As measured, SiO2 (amorphous, fused quartz glass) at ambient pressure has a thermal conductivity of 1.4 W/(m K). As measured, SiO2 (quartz, P3121) at ambient pressure has a thermal conductivity of 10 W/(m K) (single crystal, along c, 300 K). As measured, SiO2 (α) at ambient pressure has a thermal conductivity of 6.8 W/(m K) (in the basal plane, 300 K). DFT (PBEsol) predicts that β-cristobalite SiO2 [I-42d] (under 4 GPa pressure) has a lowest optical-branch frequency at the BZ center (negative for an imaginary mode) of 186.0 cm^-1, an average κL at 300 K of 22.37 W/m-K, a κph(300 K) perpendicular to the c axis of 23.43 W/m-K, a c-axis lattice thermal conductivity at 300 K of 20.24 W/m-K and a mean κ_lat of the monoisotopic crystal at T = 300 K of 22.43 W/m-K. PBEsol+DMFT at 600 K gives Rb2FeO3 [Cmcm] (double counting: following, kelvin: 600) a magnetic-ion character at the poorer band edge in DMFT, set to 0 if gapless or if a wide band determines the gap of 37 %. r2SCAN+rVV10 predicts that Rb2Pt3S4 [Fmmm] has a theoretical energy gap of 1.55 eV. PBE force theorem, Monte Carlo predicts that cubic NiCoMnGe [F-43m] (transition: Curie) has a Curie temperature from the magnetic force theorem of 553 K. r2SCAN, for the best-conducting or the mean polarisation gives cubic Bi3Ca4Sb [Pm-3m] an energy ħω_pl of the lowest plasma resonance (highest-conductivity or mean polarisation) of 2.14 eV. r2SCAN+U gives rhombohedral TaFeMn2O6 [R3] a theoretical energy gap of 1.90 eV. DFT (r2SCAN) gives trigonal Al5GaN6 [P31m] a theoretical largest gap near EF of 4.432 eV and a theoretical E_LUMO − E_HOMO of 4.432 eV. DFT (PBEsol) gives tetragonal Al3Ru2 [I4/mmm] a phonon-limited basal-plane resistivity at 300 K of 6.719 μΩ-cm, a phonon-limited resistivity along the c axis at 300 K of 22.52 μΩ-cm, an electron-phonon coupling strength λ of 0.165 and an electron mean free path at 300 K of 21.41 nm. r2SCAN+rVV10 predicts that Rb2CaSnPo4 [P2/m] has a K0 of 24 GPa. DFT (r2SCAN) gives rhombohedral Sb (under 2 GPa pressure) (remark: doubtful) a density of states within about 0.2 eV of the Fermi energy of 0.115 states/eV per atom. isotropic Eliashberg theory in PBEsol gives ThMg2 [Fd-3m] a Tc (isotropic Migdal–Eliashberg) of 1.3 K. r2SCAN+rVV10 predicts that orthorhombic Bi2ScK3 [Ibam] has a D_calc of 3.93 g/cm3, an energy relative to competing phases of -30 meV atom⁻¹ and a cohesive energy Ec of 2.67 eV atom⁻¹. DFT (r2SCAN) predicts that cubic Os4YLa [F-43m] has an enthalpy of formation of -0.12 eV atom⁻¹. DFT (r2SCAN) predicts that hexagonal ordered ZrTa0.5Nb0.5N2 [P-6m2] has a lowest optical-branch frequency at the BZ center (negative for an imaginary mode) of 95.11 cm^-1. EAM (force field) predicts that WMoAgAl5 [P4/mmm] has a stiffness matrix element C44 of 32.12 GPa, a ν_VRH of 0.338, a speed of sound (longitudinal, polycrystalline) of 4.055 km/s, a polycrystalline shear wave velocity of 2.004 km/s and a θD from the mean sound velocity of 260.7 K. DFT (r2SCAN) gives Ba3B2N4 [Pnna] (remark: without LO-TO splitting) a highest phonon wavenumber at q = 0 (without LO–TO splitting) of 941 cm^-1.